Crystal, Symmetry, Functional, Result
C6H2Br2Cl3NO, P21/c, r²SCAN+rVV10, energy above the convex hull 228 meV/atom; cohesive energy 4.48 eV atom⁻¹; mass density 2.42 g/cm³
Fr₂LiLuCl₆, Fm-3m, r²SCAN+rVV10, energy above the convex hull 0.0 meV/atom; mass density 4.97 g/cm³; formation energy with SOC -2.484 eV atom⁻¹
LiC2HO4·H2O, P1, r²SCAN+rVV10, energy above the convex hull 49 meV/atom; cohesive energy 4.81 eV atom⁻¹; mass density 1.95 g/cm³
Rb₂KRuOF₅, I4mm, r²SCAN, energy above the convex hull 9 meV/atom; cohesive energy 4.09 eV atom⁻¹; mass density 3.94 g/cm³
NiPt₃O₈, R-3m, r²SCAN+rVV10, energy above the convex hull 84 meV/atom; cohesive energy 4.50 eV atom⁻¹; mass density 9.43 g/cm³; formation energy with SOC -0.676 eV atom⁻¹
C₁₁H₁₄N₄O₇, P-1, r²SCAN+rVV10, energy above the convex hull 456 meV/atom; cohesive energy 4.56 eV atom⁻¹; mass density 1.66 g/cm³
CaLuAuTe3, P21/m, r²SCAN+rVV10, energy above the convex hull 34 meV/atom; cohesive energy 4.29 eV atom⁻¹; mass density 7.74 g/cm³; formation energy with SOC -1.257 eV atom⁻¹
RbZn₄P₃, P4/mmm, r²SCAN, energy above the convex hull 0.0 meV/atom; cohesive energy 2.51 eV atom⁻¹; mass density 4.43 g/cm³
NaYP2O7, P21, r²SCAN, energy above the convex hull 21 meV/atom; cohesive energy 5.77 eV atom⁻¹; mass density 3.10 g/cm³
K₅SiO₄(OH), C2/m, r²SCAN, energy above the convex hull 0.0 meV/atom; cohesive energy 4.15 eV atom⁻¹; mass density 2.55 g/cm³
Na2CdBr4, Cmmm, r²SCAN+rVV10, energy above the convex hull 5 meV/atom; cohesive energy 2.83 eV atom⁻¹; mass density 4.01 g/cm³
Rb₂BaSn₂Te₄, C2/m, r²SCAN+rVV10, energy above the convex hull 14 meV/atom; cohesive energy 3.36 eV atom⁻¹; mass density 4.97 g/cm³; formation energy with SOC -1.037 eV atom⁻¹
K₄AmO₄, C2/m, r²SCAN, energy above the convex hull 30 meV/atom; cohesive energy 3.81 eV atom⁻¹; mass density 4.37 g/cm³; formation energy with SOC -1.961 eV atom⁻¹
calcite-type InBO3, R-3c, r²SCAN, energy above the convex hull 0.0 meV/atom; cohesive energy 5.71 eV atom⁻¹; mass density 5.50 g/cm³
TaV(PO4)3, R3c, r²SCAN+U, energy above the convex hull 0.0 meV/atom; mass density 3.72 g/cm³; formation energy with SOC -2.660 eV atom⁻¹
PbMgF₆, R-3, r²SCAN, energy above the convex hull 0.0 meV/atom; cohesive energy 3.98 eV atom⁻¹; mass density 5.22 g/cm³; formation energy with SOC -2.721 eV atom⁻¹